With r2SCAN0, we obtain for ordered GaP0.8Sb0.2 (space group I-4m2) a unit cell volume (20 atoms) of 430.8 Å³ and a volume per atom of 21.54 Å³.